r2SCAN predicts that K2O4SrZn2 in C2/m (remark: without LO-TO splitting) has a highest phonon wavenumber at q = 0 (without LO–TO splitting) of 560 cm^-1. r2SCAN+U+rVV10 and HSE06 gives F6InSbV in P3 (remark: signs depend on the cell's orientation) a piezo coefficient d11 of 26.6 pC/N, a piezo coefficient d14 of 14.9 pC/N, a piezo coefficient d15 of 15.8 pC/N, a piezo coefficient d22 of 15.7 pC/N, a piezo coefficient d31 of -2.1 pC/N and a piezo coefficient d33 of 53.5 pC/N. r2SCAN gives Mo2N in Pmmn a superconducting energy gap of 0.14 meV, a London penetration length of 54 nm, a ξ of 540 nm, a phonon-enhanced Sommerfeld coefficient of 3.3 mJ/(K² mol of formula units), a sum of the spin-up and spin-down DOS at the Fermi energy of 0.33 per eV per atom and an unscreened plasma frequency of 4.3 eV. r2SCAN gives Ca2Pt3Si in P63/mmc a volume-specific absorption cross-section σ_abs/V of a small sphere in H₂O (400–700 nm) of 20 μm²/μm³ and a volume-specific absorption cross-section σ_abs/V of a small sphere in H₂O (700–1350 nm) of 4.6 μm²/μm³. HSE06 predicts that AsGe16Mg16N31 in P1 has a calculated band gap Eg of 3.11 eV. r2SCAN gives Ge on Ga's site next to Sn on Ga's site in wurtzite GaN in P63mc a lowest obtained energy ΔE_min at 4.5 Å defect spacing and charge +2, measured from the closest-pair configuration of -0.15 eV. r2SCAN gives C2Sc3Zn in P63/mmc a minimum scandium–carbon bond distance d_min of 2.21 Å and a minimum scandium–zinc bond distance d_min of 3.05 Å. r2SCAN gives RuCo3Ag in R3m (at 2 GPa) an average volume per atom of 12.8 Å³/atom. r2SCAN gives Co4CuHf5 in P4/mmm a formation energy of -0.35 eV per atom. PBEsol+DMFT predicts that Ni3SnY3 in Cmcm has a highest long-lived on-site d-electron moment in the paramagnetic (PM) phase of 0.055 μB, a largest instantaneous d-shell moment m_inst of 1.013 μB and a ratio of the quasiparticle effective mass to the band mass of 1.155. r2SCAN+rVV10 predicts that Bi3RhTe in P21/m has an unscreened Drude ħω_p of 2.93 eV, a lowest of the three principal unscreened plasma energies of 2.10 eV, a position of the lowest plasmon resonance of 16.47 eV, a solar absorptance of an opaque sample of 46 %, a luminous transmittance of a 10 nm thick film of 19 % and a width of the hyperbolic region of 0.00 eV. r2SCAN+rVV10 gives the Im-3m Mo(100)/P42/mnm SnO2(100) interface (remark: this method failed a lab check: work of separation) an interfacial work of separation of 3.47 J/m2. r2SCAN+U gives CoCuF7Sc in P1 an average volume per atom of 12.2 Å³/atom. PBEsol predicts that a neutral vacancy on the C sublattice (V_C) (next to 6 Mo) in C4Mo2TaW in P3m1 (32-atom cell, from the pure elements) has a defect formation energy of 2.06 eV. HSE03 gives γ′-Ni3Al in Pm-3m a net magnetic moment μ of 0.32 Bohr magnetons per atom. Experimentally, Ni3Al (Pm-3m) has a saturation moment per atom of 0.0575 μB (L12). r2SCAN+SOC predicts that Ni8Pt2Rh in C2/m has a magnetic polarization J (spin only) of 0.73 T.